Computed values

| formula | space group | method | result |
|---|---|---|---|
| CaCu2O2 | I41/amd, No. 141 | r²SCAN+rVV10 | unit-cell volume 256.6 Å³; number of formula units Z 4 |
| U4Co7B6 | Im-3m, No. 229 | r²SCAN | unit-cell volume (Z = 2) 430.1 Å³ |
| Li4PdPt3H4 | P4/mmm, No. 123 | vdW-DF-cx | unit-cell volume (Z = 1) 116.3 Å³; volume per atom 9.690 Å³ |
| CuAuZnGeS4 | I-4, No. 82 | r²SCAN+D3(BJ)-ATM+SOC | unit-cell volume (Z = 2) 312.3 Å³; volume per atom 19.52 Å³ |
| CoPt2Ni8 | C2/m, No. 12 | SevenNet-0 (machine-learned potential) | unit-cell volume 258.2 Å³; number of formula units Z 2 |
| Au2Ni3Sn2 | Cm | DFT-LDA | unit-cell volume (14 atoms) 220.2 Å³ |
| Cr3B4 | Immm, No. 71 | rev-vdW-DF2 | unit-cell volume (14 atoms) 110.7 Å³ |
| CdIn6Cl8 | R-3, No. 148 | r²SCAN+rVV10 | unit-cell volume (hexagonal axes) 1331 Å³; number of atoms in the cell 45 |
| CaIrCu | Imma, No. 74 | PET-OMAD-S (machine-learned potential) | unit-cell volume 199.5 Å³; number of formula units Z 4 |
| Ti6SnBi2 | P-62m, No. 189 | r²SCAN | unit-cell volume (Z = 1) 178.5 Å³ |
| RaMn2N2 | I4/mmm | r²SCAN | unit-cell volume 152.7 Å³; number of formula units Z 2 |
| MgPt2In | P4/mmm, No. 123 | r²SCAN | unit-cell volume 66.00 Å³; number of atoms in the cell 4 |
| RhPdP3Se | Pc, No. 7 | r²SCAN | unit-cell volume 194.0 Å³; number of atoms in the cell 12; volume per atom 16.17 Å³ |
| CaFeN2 | Pna21, No. 33 | r²SCAN | unit-cell volume (16 atoms) 214.6 Å³; volume per atom 13.41 Å³ |
| InCuGa2O4 | P-6m2, No. 187 | GGA-PBEsol | unit-cell volume (Z = 1) 94.60 Å³ |
| FeTaSe3 | P21/m, No. 11 | r²SCAN+rVV10 | unit-cell volume 218.7 Å³; number of atoms in the cell 10 |
| Cs2RuCl6 (cesium hexachlororuthenate(IV)) | Fm-3m, No. 225 | GGA-PBEsol | unit-cell volume (36 atoms) 1029 Å³ |
| Ta2Ni3Si | P63/mmc | GGA-PBEsol | unit-cell volume (12 atoms) 151.6 Å³ |
| InGa2AlO6 | P21/m, No. 11 | r²SCAN | unit-cell volume (20 atoms) 221.2 Å³ |
| Ti6Fe2CoIr3 | I4mm | GGA-PBEsol | unit-cell volume 326.4 Å³; number of formula units Z 2; volume per atom 13.60 Å³ |
| Ba3NiO4 | R-3c, No. 167 | HSE | unit-cell volume (hexagonal axes, 48 atoms) 885.6 Å³; volume per atom 18.45 Å³ |
| Ga5C | P-6m2, No. 187 | r²SCAN | unit-cell volume (6 atoms) 104.9 Å³; volume per atom 17.48 Å³ |
| LiSnCl3 (lithium tin trichloride) | Pm, No. 6 | r²SCAN | unit-cell volume 140.1 Å³; number of atoms in the cell 5 |
| SrNi3Rh2Sb3 | Cmcm, No. 63 | GGA-PBE | unit-cell volume 696.2 Å³; number of formula units Z 4; volume per atom 19.34 Å³ |